First-principles data

AgAuCF6 [P-1]; r²SCAN+rVV10; cell volume: 245.3 Å³; number of formula units Z: 2; volume per atom: 13.63 Å³
tetragonal Ca2 Mg1 N1 Sb1 [P4/mmm]; r2SCAN; cell volume: 103.8 Å³; number of formula units Z: 1
cubic O48 Pb16 Ti15 W1 [Fm$\bar{3}$m]; r²SCANh; unit-cell volume (Z = 4): 3885 Å³
cubic In3 Sn1 [Pm$\bar{3}$m]; PBEsol; conventional cell volume: 103.2 Å³; number of atoms in the cell: 4; volume per atom: 25.80 Å³
monoclinic Ga3 Hf1 N3 Zr5 [Cm]; PET-OMAD-S (machine-learned potential); volume of the conventional unit cell (24 atoms): 376.4 Å³
triclinic Cl2 Pt1 Te1 [P$\bar{1}$]; r²SCAN+rVV10; unit cell volume: 195.9 Å³; number of atoms in the cell: 8
monoclinic Al1 Ga2 Li3 O6 [C2/m]; PBE; volume of the unit cell: 215.7 Å³; number of atoms in the cell: 24
hexagonal Br3 Cl2 Cs1 [P6$_3$/mmc]; r²SCAN+rVV10; cell volume: 421.3 Å³; number of formula units Z: 2
monoclinic Cs1 Rb1 Te3 Ti1 [C2/m]; r²SCAN+rVV10; unit cell volume (24 atoms): 1032 Å³
δ-NbN; r2SCAN; unit-cell volume (8 atoms): 88.09 Å³
monoclinic Ga2 Ge1 O5 [C2/c]; r2SCAN; volume of the unit cell (Z = 4): 311.0 Å³
orthorhombic Ag1 K1 N1 O4 Rb1 [Pca2$_1$]; r2SCAN; cell volume V: 568.0 Å³; number of formula units Z: 4